Calculated properties

An Y-on-Cu antisite (Y_Cu) in CuTe2Y in P3m1 was studied in r2SCAN+rVV10 with HSE06 band edges (remark: further charges may be stable), where its (2+/+) defect level above the top of the valence band equals 0.58 eV and its (2+/+) defect level below the bottom of the conduction band equals 0.54 eV.